Simulation summary

Within r²SCAN, the (001) surface of Zr2PdSb3 in P-4m2 is found to have an adsorption energy E_ads of H at the r2SCAN level of -0.08 eV.
MgMn2SnO6 in R3, no. 146 (temperature: 600 K) was studied in r²SCAN+U, where its κ_L equals 3.8 W m⁻¹ K⁻¹, its κ_lat without phonon-isotope scattering equals 3.8 W m⁻¹ K⁻¹, its lattice thermal conductivity κ_L for 100 nm grains equals 2.8 W m⁻¹ K⁻¹, its lattice component of thermal diffusivity equals 1.1 mm²/s, its isochoric volumetric heat capacity equals 3.55 MJ/(m³ K) and its heat-capacity-weighted anharmonic linewidth (% of frequency) equals 3.4.
Within r²SCAN+U, Cs2PuCl5 in Pnma, no. 62 is found to have a Pu–Cl nearest-neighbor distance of 2.66 Å and a Cs–Cl nearest-neighbor distance of 3.46 Å.
LaPdTl in P-62m, no. 189 was studied in PBEsol with spin–orbit coupling, where its ħΩ_p equals 2.9 eV, its Fermi-surface rms of the electron group velocity equals 0.31 ×10⁶ m/s, its ħω_ln equals 8.8 meV, its ħω̄_2 equals 10 meV, its λ⟨ω²⟩ equals 60 meV² and its λ-weighted median phonon energy equals 9.5 meV.
Within r²SCAN, CaPd7Bi2 in I4/mmm, no. 139 is found to have an interband part of Im ε(ω) at a photon energy of 3 eV of 12 and an interband part of Im ε(ω) at a photon energy of 5 eV of 5.9.
A vacancy on the Si sublattice in Zn2GeSiN4 in P21, no. 4 was studied in r²SCAN with HSE06 band edges (remark: further charges may be stable), where its (3−/4−) thermodynamic transition level above the valence band edge equals 3.73 eV and its (3−/4−) thermodynamic transition level below the conduction band edge equals 0.43 eV.
Within r²SCAN, PdZn3 in I4/mmm, no. 139 is found to have a modulus of elasticity in shear of 45 GPa and a Young's modulus of 121 GPa.
B3AlSb4 in Amm2, no. 38 was studied in r²SCAN, where its lattice constant a equals 3.869 Å, its unit-cell edge length b equals 7.828 Å, its unit cell dimension c equals 11.11 Å, its ρ equals 5.393 g/cc and its mean NN distance equals 2.341 Å.
P-type carriers in Ba2PtH6 in Cmce, no. 64 was studied in r²SCAN with spin–orbit coupling, where its thermopower S with 1e+18 carriers/cm³ at 300 K equals 738 uV/K, its thermopower S with 1e+19 carriers/cm³ at 300 K equals 540 uV/K, its thermopower S with 1e+20 carriers/cm³ at 300 K equals 340 uV/K and its thermopower S with 1e+21 carriers/cm³ at 300 K equals 132 uV/K.
Y3Au4Si4 in Immm, no. 71 was studied in r²SCAN, where its unscreened Drude ħω_p equals 2.85 eV, its minimum unscreened plasma energy over polarizations equals 2.06 eV, its position of the lowest plasmon resonance equals 14.94 eV, its solar absorptance of an opaque sample equals 49 %, its visible transmittance T_vis at a film thickness of 10 nm equals 21 % and its energy width ΔE of the hyperbolic window equals 0.00 eV.
Within r²SCAN, magnesium aluminium oxide spinel (temperature: 600 K) is found to have a force from third-order IFCs as % of that from second-order IFCs at classical thermal displacements of 16, a percentage share of four-phonon interactions in the scattering of heat-conducting phonons of 6 and a tunnelling contribution as a percentage of thermal conductivity of 9.
Within HSE06, Sr3In2Sn2 in Immm, no. 71 is found to have a computed band-gap energy of 0.0 eV.
Within r²SCAN+rVV10 with HSE06 band edges, W vacancy in W3MoS8 in P-6m2 (site 1a at 0 0 0) is found to have a (0/1−) thermodynamic transition level above the valence band edge of 0.37 eV, a (0/1−) thermodynamic transition level below the conduction band edge of 0.95 eV, a (1−/2−) thermodynamic transition level above the valence band edge of 0.96 eV and a (1−/2−) thermodynamic transition level below the conduction band edge of 0.36 eV.
palmierite-type strontium orthovanadate (uniaxial strain ∥ [1-100]: +0.75%) was studied in r²SCAN (remark: doubtful), where its directionally averaged hole effective mass (harmonic mean) equals 2.148 mₑ.
Ag3InTiTe4 in P-43m was studied in HSE06, where its computed min. direct gap equals 1.90 eV, its computed fundamental gap including spin–orbit effects equals 1.65 eV and its computed smallest same-k valence-to-conduction gap with SOC equals 1.80 eV.
Within PET-OMat-S (machine-learned potential), Mg2Zn5STe6 in R3m, no. 160 (remark: without LO-TO splitting) is found to have a top zone-centre optical mode of 293 cm⁻¹.
lithium perchlorate in Pnma, no. 62 was studied in HSE06, where its computed band-gap energy equals 8.3 eV.
Within r²SCAN+rVV10 with HSE06 band edges, a CoAsS(010)/MgAl2O4(100) heterostructure is found to have a ΔE_v (CoAsS relative to MgAl2O4) of 3.01 eV and a ΔE_c (CoAsS relative to MgAl2O4) of -2.48 eV.
Within r²SCAN, Sr2Cu2ZnAl in Ibam, no. 72 is found to have an average Bader volume of Sr of 23.8 Å^3, an average Bader volume of Cu of 32.1 Å^3, an average Bader volume of Zn of 18.1 Å^3 and an average Bader volume of Al of 13.6 Å^3.
Y2ScInN4 in P4/mmm, no. 123 (-1.5% biaxial strain parallel to (001)) was studied in BEEF-vdW, where its computed band-gap energy equals 0.0 eV.
Within r²SCAN, SiN2 in Pa-3, no. 205 (temperature: 300 K) is found to have a κ_L of 220 W m⁻¹ K⁻¹, a κ_lat without phonon-isotope scattering of 230 W m⁻¹ K⁻¹, a lattice thermal conductivity κ_L for 100 nm grains of 79 W m⁻¹ K⁻¹, a lattice component of thermal diffusivity of 81 mm²/s, an isochoric volumetric heat capacity of 2.68 MJ/(m³ K) and a heat-capacity-weighted anharmonic linewidth (% of frequency) of 0.14.
CuBeGePN4 in I-4 was studied in a fit to the RPA's screening (on r²SCAN's bands), where its screening parameter equals 1.48 Å⁻¹.
Within r²SCAN, Ba3Cu2Fe2O5Se2 in I4/mmm, no. 139 is found to have a VB1–VB2 splitting in the spin channel of the VBM of 0.00 eV.
Within r²SCAN+D3(BJ), AlGaTe2 in Cm, no. 8 is found to have a ρ of 4.733 g/cc, a mean NN distance of 2.558 Å, a lattice constant a of 7.085 Å, a unit-cell edge length b of 12.27 Å, a unit cell dimension c of 8.841 Å and a β angle of the conventional unit cell of 105.5 °.
Within HSE06 with spin–orbit coupling, the interface of Al0.4375Ga0.5625P0.5Sb0.5 with Al0.25Ga0.75As0.75Sb0.25, (001) orientation, at the in-plane lattice constant of GaAs is found to have a ΔE_c (Al0.25Ga0.75As0.75Sb0.25 relative to Al0.4375Ga0.5625P0.5Sb0.5) of 0.021 eV, a ΔE_v (Al0.4375Ga0.5625P0.5Sb0.5 relative to Al0.25Ga0.75As0.75Sb0.25) of -0.065 eV, a computed energy gap of Al0.4375Ga0.5625P0.5Sb0.5 of 1.309 eV and a computed energy gap of Al0.25Ga0.75As0.75Sb0.25 of 1.266 eV.
Within r²SCAN+U, SrInUBr6 in P-31c, no. 163 is found to have an E above hull of 37 meV/atom and a ρ of 4.25 g/cc.
LaNi2Si3 in I4/mmm, no. 139 was studied in r²SCAN, where its density of states at the Fermi level equals 0.51 per eV per atom.
YZn5 in P6/mmm was studied in r²SCAN, where its SC gap equals 0.033 meV, its superconducting London penetration depth equals 43 nm, its coherence length ξ equals 3600 nm, its phonon-enhanced Sommerfeld coefficient equals 5.7 mJ/(K² mol of formula units), its DOS at E_F summed over both spin channels equals 0.29 per eV per atom and its ħΩ_p equals 5.4 eV.
Within optB86b-vdW, FeCoMn in Pnma (+2% uniaxial strain along [010]) is found to have an average DOS within approximately ±0.4 eV of the Fermi level of 1.323 states/eV per atom.
Pd9SnBi2 in P4/mmm was studied in r²SCAN, where its bulk modulus B_0 equals 147 GPa.
BaMg2Sb2 in I4/mmm, no. 139 was studied in r²SCAN+rVV10, where its Ba-projected ⟨ω_ph⟩ equals 59 cm⁻¹, its Mg-projected ⟨ω_ph⟩ equals 224 cm⁻¹ and its Sb-projected ⟨ω_ph⟩ equals 98 cm⁻¹.
Within HSE06, WFeIr2 in P4/mmm, no. 123 (in the NbFeIr2 lattice) is found to have a magnetic moment per atom of 0.5 Bohr magnetons per atom.